{"compound": "AgCuCoSn", "space_group": "Pmmm", "method": "HSE06", "calculated band-gap energy [eV]": 0.0}
{"compound": "MgBe₂Te₃ (magnesium beryllium telluride)", "space_group": "#9", "method": "r2SCAN+rVV10", "C44 [GPa]": 26.1, "C55 [GPa]": 23.0, "C66 [GPa]": 29.3, "C15 [GPa]": 8.7, "C25 [GPa]": -6.8, "C35 [GPa]": -0.4}
{"compound": "Sr2UMnO6", "space_group": "Fm-3m", "method": "SevenNet-l3i5 (machine-learned potential)", "remark": "without LO-TO splitting", "highest optical phonon frequency at Γ [cm-1]": 738}
{"compound": "Ca₄Mg₃Ir₂ intermetallic", "space_group": "#12", "method": "r2SCAN", "C46 [GPa]": -4.1}
{"compound": "La₂AlSe₅ (lanthanum aluminum selenide)", "space_group": "#12", "method": "r2SCAN+rVV10", "volume [Å³ per atom]": 27}
{"compound": "monoclinic HfO₂", "space_group": "#14", "system": "C_O–Cuᵢ pair", "method": "r2SCAN", "remark": "the host may rearrange around C_O–Cu_i(-3); a level of C_O–Cu_i may be missing", "(-/3-) level relative to the valence band maximum [eV]": 4.62}
{"compound": "CuInTeS", "space_group": "Cc", "system": "at 300 K", "method": "r2SCAN+rVV10", "median phonon mean free path for heat conduction [nm]": 130, "median vg of heat-carrying phonons [km/s]": 1.9, "median τph (heat carriers) [ps]": 53}
{"compound": "GdAsTe", "space_group": "Pnma", "method": "HSE06", "calculated minimum direct band gap [eV]": 0.56, "calculated band-gap energy (incl. SOC) [eV]": 0.48}
{"compound": "W", "space_group": "Pm-3n", "system": "+2.4% biaxial strain in the (110) plane", "method": "rMS-RPBEl", "DOS near EF (about ±0.2 eV) [states/eV per atom]": 0.322}
{"compound": "B₆H₁₀", "space_group": "#36", "method": "r2SCAN+rVV10", "energy separation between the two highest valence bands [eV]": 0.01}
{"compound": "Li2Hf2IrPtAlSn", "space_group": "Cc", "system": "(010) surface", "method": "r2SCAN", "WF [eV]": 3.4}
{"compound": "Hf2FeCu3Al2", "space_group": "P3m1", "method": "r2SCAN", "bulk modulus B0 [GPa]": 141}